Computed values

With r2SCAN meta-GGA, we obtain for monoclinic LaAgZnAs2 in P21/m a unit cell volume of 227.2 Å³, a number of atoms in the cell of 10 and a volume per atom of 22.72 Å³. Calculations on Mo5As4 in I4/m with r2SCAN meta-GGA yield a unit cell volume (Z = 2) of 304.9 Å³. Calculations on hexagonal YNi3Ga2 in P6/mmm with r2SCAN meta-GGA yield a conventional cell volume (Z = 3) of 264.1 Å³ and a volume per atom of 14.67 Å³. With PET-OMat-S (machine-learned potential), we obtain for Ge2SnSe2Te in I4/mmm a unit cell volume (Z = 2) of 318.5 Å³. With r2SCAN meta-GGA, we obtain for HfNbSi2N5 in R3m a unit-cell volume (hexagonal axes) of 296.2 Å³, a number of formula units Z of 3 and a volume per atom of 10.97 Å³. With rSCAN, we obtain for CsKSn2As2 in P3m1 a unit cell volume of 203.4 Å³, a number of formula units Z of 1 and a volume per atom of 33.91 Å³. With r2SCAN meta-GGA, we obtain for tetragonal Sr2IBr3 in P-4m2 a volume of the conventional unit cell of 217.7 Å³ and a number of atoms in the cell of 6. With DFT (PBEsol), we obtain for tetragonal K2MgGeSe4 in I-42m a volume of the unit cell of 418.4 Å³ and a number of formula units Z of 2. With DFT (PBE), we obtain for FePt2Ni4 in R-3m a volume of the unit cell (hexagonal axes) of 267.9 Å³ and a number of atoms in the cell of 21. Calculations on hexagonal Zr6Al2P in P-62m with DFT (PBEsol) yield a conventional cell volume (Z = 1) of 178.8 Å³. With DFT (PBEsol), we obtain for tetragonal SrMnSn in P4/nmm a cell volume V (Z = 2) of 157.6 Å³ and a volume per atom of 26.26 Å³. With r2SCAN meta-GGA, we obtain for orthorhombic Co2P a conventional cell volume (12 atoms) of 127.6 Å³.